Simulation summary

orthorhombic La5CoGe2 (Pnma) by r2SCAN meta-GGA -> nearest neighbours (La–Co) 2.58 Å, nearest neighbours (La–Ge) 3.13 Å
BiFe2Si2O9 (P1) by r2SCAN+U+rVV10 -> nearest neighbours (Si–O) 1.60 Å, nearest neighbours (Fe–O) 1.73 Å, nearest neighbours (Bi–O) 2.11 Å
tetragonal Zr4NiAg (P4/mcc) by r2SCAN meta-GGA -> nearest neighbours (Ag–Ag) 2.67 Å, nearest neighbours (Ni–Ni) 2.67 Å, nearest neighbours (Zr–Ni) 2.74 Å
C14H13NO4 (Pc) by r2SCAN+rVV10 -> nearest neighbours (C–H) 1.08 Å, nearest neighbours (C–O) 1.21 Å, nearest neighbours (C–C) 1.34 Å, nearest neighbours (C–N) 1.41 Å
monoclinic CoP2O6 (C2/c) by r2SCAN+U -> nearest neighbours (P–O) 1.48 Å, nearest neighbours (Co–O) 2.04 Å
cubic NaClO3 (P213) by r2SCAN meta-GGA -> nearest neighbours (Cl–O) 1.50 Å, nearest neighbours (Na–O) 2.40 Å
tetragonal Fr2NbI2Br4 (I4/mmm) by r2SCAN+rVV10 -> nearest neighbours (Nb–Br) 2.58 Å, nearest neighbours (Nb–I) 2.83 Å, nearest neighbours (Fr–Br) 3.93 Å
Rb2CaI2Br2 (I4/mmm) by r2SCAN+rVV10 -> nearest neighbours (Ca–Br) 2.79 Å, nearest neighbours (Ca–I) 3.10 Å, nearest neighbours (Rb–I) 3.61 Å
tetragonal CuAu5Bi4 (I4) by r2SCAN meta-GGA -> nearest neighbours (Cu–Au) 2.65 Å, nearest neighbours (Au–Bi) 2.93 Å
monoclinic BaSrCa2Cl8 (P2/m) by r2SCAN+rVV10 -> nearest neighbours (Ca–Cl) 2.71 Å, nearest neighbours (Sr–Cl) 2.86 Å, nearest neighbours (Ba–Cl) 3.02 Å
orthorhombic BaMn2O4(O2)2 (Fddd) by r2SCAN meta-GGA -> nearest neighbours (O–O) 1.31 Å, nearest neighbours (Mn–O) 1.84 Å, nearest neighbours (Ba–O) 2.69 Å
Mg6IrPd2 (P-3m1) by r2SCAN meta-GGA -> nearest neighbours (Mg–Ir) 2.56 Å, nearest neighbours (Mg–Pd) 2.68 Å
terbium iron garnet (Tb3Fe5O12) by r2SCAN+U -> nearest neighbours (Fe–O) 1.87 Å, nearest neighbours (Tb–O) 2.36 Å
monoclinic LiHI (C2/m) by r2SCAN+rVV10 -> nearest neighbours (H–H) 0.74 Å, nearest neighbours (Li–I) 2.75 Å
trigonal CuGaTe2 (P3m1) by r2SCAN+rVV10 -> nearest neighbours (Cu–Te) 2.53 Å, nearest neighbours (Ga–Te) 2.55 Å
monoclinic CsAgHfTe2Se (P21/m) by r2SCAN+rVV10 -> nearest neighbours (Hf–Se) 2.71 Å, nearest neighbours (Ag–Te) 2.77 Å, nearest neighbours (Cs–Se) 3.61 Å